DFT results

δ-NbN(100)/orthorhombic Ba2PdF6(100)
functional: r2SCAN+rVV10
shortest distance across: 2.11 Å
interface dipole: -1.63 eV

P63/mmc Mg(0001) on Fm-3m BaF2(111)
functional: r2SCAN+rVV10
shortest distance across: 2.07 Å
interface dipole: 1.95 eV

tetragonal CoPt(100)/cubic CeO2(110)
functional: r2SCAN+rVV10
shortest distance across: 1.88 Å
interface dipole: 1.17 eV

P63/mmc SrIn2P2(0001) on I-42d SiO2(110)
functional: r2SCAN+rVV10
shortest distance across: 2.06 Å

Fm-3m DyH2(111) on Fm-3m K2Te(111)
functional: r2SCAN+rVV10
shortest distance across: 2.62 Å
interface dipole: 1.53 eV

cementite-type Cr3C(001)/orthorhombic AlInN2(010) [wurtzite (10-10)]
functional: r2SCAN+rVV10
shortest distance across: 1.80 Å
interface dipole: 0.53 eV

cubic CoSi(110)/monoclinic InTaO4(110)
functional: r2SCAN+rVV10
shortest distance across: 1.63 Å
interface dipole: 1.02 eV

rhombohedral Bi4Se3(0001)/cubic SrF2(111)
functional: r2SCAN+rVV10
shortest distance across: 3.48 Å
interface dipole: -0.11 eV

cubic TiC(100)/TiO2(100) (P42/mnm)
functional: r2SCAN+rVV10
shortest distance across: 1.98 Å
interface dipole: -1.22 eV

R-3m LiPb(10-11) on P42/mnm MgF2(100)
functional: r2SCAN+rVV10
shortest distance across: 1.86 Å
interface dipole: -0.53 eV

rhombohedral LaAlO3(01-12)/cubic PbTe(100)
functional: r2SCAN+rVV10
shortest distance across: 2.24 Å

anti-ThCr2Si2-type Gd2BiO2(101)/hexagonal BN(0001)
functional: r2SCAN+rVV10
shortest distance across: 3.38 Å
interface dipole: 0.422 eV